Computed values

When Fe₇Pt₂₄ (Pm3̄m, No. 221) is calculated with r2SCAN meta-GGA, the formation energy is -0.26 eV/atom.
When SrCaAsBr (R3m, No. 160) is calculated with r²SCAN+rVV10, the energy spacing of the two uppermost valence bands is 0.00 eV.
When double perovskite barium lutetium tantalate is calculated with GW (G0W0 from r²SCAN), the calculated E_g is 5.56 eV.
We ran HSE06 hybrid DFT on La2CoSnO6 (P21/c) and found that its largest magnitude of the magnetisation integrated over one Co-centred atomic sphere is 2.64 Bohr magnetons.
We ran r2SCAN meta-GGA on Ta₂W₄Mo₃ (I4mm, No. 107) and found that its formation energy is -0.12 eV/atom.
When FeCu₆Zn₅ (Cmmm, No. 65) is calculated with r2SCAN meta-GGA, the density of states at the Fermi level is 0.32 per eV per atom.
When Fe₄RhAu (F4̄3m, No. 216) is calculated with r²SCAN + spin-orbit coupling, the spin magnetisation is 1.76 T.
When Rb2NaZn2F7 (I4/mmm) is calculated with r2SCAN meta-GGA, the electron effective mass in the ab plane is 0.49 mₑ and the conduction-band effective mass along c is 0.51 mₑ.
We ran r2SCAN meta-GGA on ordered In₀.₇₅Al₀.₂₅P₀.₇₅Sb₀.₂₅ (Pmm2, No. 25) (+1% isotropic strain within the (100) plane) and found that its E(ε) − E(0) is 2.133 meV per atom and its average of the two in-plane principal stresses (tension taken as positive) is 1.278 GPa.
When a VRu₃Ge₂(101) slab (P4/mmm, No. 123) (film thickness 11.3 Å) is calculated with r2SCAN meta-GGA, the electronic DOS in a window of about ±0.2 eV centered on the Fermi energy is 0.543 states/eV per atom and the maximum local spin moment is 0.000 Bohr magnetons.
We ran r2SCAN meta-GGA on germanium dioxide (GeO₂) (C2/m, No. 12) and found that its calculated lowest direct bandgap is 3.99 eV. Experiment gives GeO2 (rutile, P42/mnm) a band gap of 4.68 eV.
We ran HSE06 hybrid DFT on Ag₂CrF₇ (C2/c, No. 15) and found that its calculated E_g is 0.66 eV.
We ran PET-OMat-S+D3(BJ) (machine-learned potential) on ordered GaTe₀.₂₅Se₀.₇₅ (Cm, No. 8) (+2.4% [010] uniaxial strain) and found that its E(ε) − E(0) is 3.326 meV per atom and its uniaxial stress (tension positive) is 1.670 GPa.
We ran r2SCAN meta-GGA on La₂Au₃ZnGa₄ (P4̄m2, No. 115) and found that its size of the Zn NMR quadrupolar coupling C_Q is 10.7 MHz and its position of the highest-frequency peak in the zinc NQR spectrum is 3.21 MHz.
We ran r²SCAN+rVV10 on iridium(III) bromide (IrBr₃) (C2/m, No. 12) and found that its E_above_hull is 0.0 meV per atom, its cohesive energy (E_coh) is 3.40 eV/atom, its density is 6.85 g/cc and its energy of formation including the spin-orbit interaction is -0.383 eV/atom. Experimentally, it has a cohesive energy of 3.06 eV per atom (heats of formation), a density of 6.82 g/cm³ (monoclinic, 298 K) and a formation enthalpy of -33.1 kcal/mol (298 K).
When Mg₃(OH)₂F₄ (Pnnm, No. 58) is calculated with r2SCAN meta-GGA, the E_above_hull is 0.0 meV per atom, the cohesive energy (E_coh) is 4.68 eV/atom and the density is 2.92 g/cc.
We ran TASK on NbRu2Al (Fm-3m) and found that its electronic DOS in a window of about ±0.4 eV centered on the Fermi energy is 0.062 states/eV per atom.
When NbRhGe (F4̄3m, No. 216) (temperature: 300, grain: 20) is calculated with Boltzmann equation in PET-MAD, on a structure that the potential relaxed and DFT didn't, the ratio of coherences' conductivity κ_C to total lattice thermal conductivity at room temperature (Boltzmann equation, machine-learned force field) is 0.32 %, the proportion of heat-carrying phonon scattering due to 4-phonon interactions at room temperature (Peierls-Boltzmann equation, machine-learning force field) is 5.0 %, the phonon mean free path at 50% cumulative lattice thermal conductivity at room temperature (BTE, machine-learning potential) is 68.7 nm, the κ_ph(300 K) along a from Boltzmann transport with a machine-learned force field is 31.92 W/m-K, the MLIP-based phonon thermal conductivity in the b direction at room temperature from Boltzmann transport theory is 31.92 W/m-K and the MLIP-based BTE lattice thermal conductivity along c at room temperature is 31.92 W/m-K.
We ran r2SCAN meta-GGA on Mg5Zn4 (C2/m) and found that its mean Bader charge on magnesium atoms is 1.45 e and its mean Bader charge on zinc atoms is -1.81 e.
We ran r²SCAN+U on Rb5Fe3O6 (I-42d) and found that its electron DOS effective mass is 0.51 mₑ, its CB effective density of states at room temperature is 9.2e+18 cm^-3, its gap to the next-higher conduction band in the same spin channel is 0.25 eV, its separation between the spin-up and spin-down conduction band minima is 0.45 eV, its m_h is 9.4 mₑ and its m*_DOS,h is 8.4 mₑ.
When Y₂ZnGa₉ (P4/mmm, No. 123) is calculated with r2SCAN meta-GGA, the ε′(633 nm) is -26 and the imaginary part of the dielectric function at 633 nm is 42.
We ran r2SCAN meta-GGA on La₂Ag₂Sn (P4/mbm, No. 127) and found that its total DOS at the Fermi energy calculated with SOC is 0.60 per eV per atom.
We ran r2SCAN meta-GGA on magnesium tantalate (MgTa₂O₆) (Pbcn, No. 60) and found that its electron DOS effective mass is 4.7 mₑ, its CB effective density of states at room temperature is 2.5e+20 cm^-3, its CB1–CB2 separation is 0.00 eV, its m_h is 4.5 mₑ, its m*_DOS,h is 5.5 mₑ and its valence band effective density of states N_v at room temperature is 3.2e+20 cm^-3.
When ordered Hg₀.₅Zn₀.₅S₀.₅Se₀.₅ (R3m, No. 160) (-0.5% isotropic strain within the (0001) plane) is calculated with optPBE-vdW, the E(ε) − E(0) is 0.388 meV per atom and the average of the two in-plane principal stresses (tension taken as positive) is -0.417 GPa.
When Cr₂Rh₃Pt₃ (Pmmm, No. 47) is calculated with r2SCAN meta-GGA, the C11 is 363 GPa, the C12 is 166 GPa, the C13 is 171 GPa, the C22 is 361 GPa, the C23 is 169 GPa and the C33 is 357 GPa.
We ran r²SCAN+rVV10 on La₆RuSe₅ (C2/m, No. 12) and found that its bulk modulus under hydrostatic loading is 54.2 GPa.
We ran HSE06 hybrid DFT on Zn3AuGaS5 (P1) and found that its calculated lowest direct bandgap is 2.72 eV and its calculated electronic band gap E_g with SOC included is 2.66 eV.
When Ba₅SrO₆ (C2/m, No. 12) is calculated with HSE06 hybrid DFT, the calculated lowest direct bandgap is 3.48 eV.
We ran r²SCAN+rVV10 on a BaTeSe₃(011) slab (Pnma, No. 62) (Se-terminated, with Ba beneath) and found that its γ_surf is 0.34 J/m2.
When Hf₂Cu₄ZnAl (P3̄m1, No. 164) is calculated with r2SCAN meta-GGA, the density of states at the Fermi level is 0.35 per eV per atom.
We ran TM on BaSrNiVO6 (F-43m) and found that its electronic DOS in a window of about ±0.2 eV centered on the Fermi energy is 0.143 states/eV per atom, its spin polarisation of the electronic states near the Fermi level is 97.75 % and its maximum local spin moment is 0.969 Bohr magnetons.
When holes in Ag2BeGeS4 (I-4) is calculated with HSE06 + spin-orbit coupling, the thermoelectric power (TEP) at 600 K with doping of 1e+18 per cubic centimetre is 783 μV K⁻¹, the thermoelectric power (TEP) at 600 K with doping of 1e+19 per cubic centimetre is 585 μV K⁻¹, the thermoelectric power (TEP) at 600 K with doping of 1e+20 per cubic centimetre is 387 μV K⁻¹ and the thermoelectric power (TEP) at 600 K with doping of 1e+21 per cubic centimetre is 194 μV K⁻¹.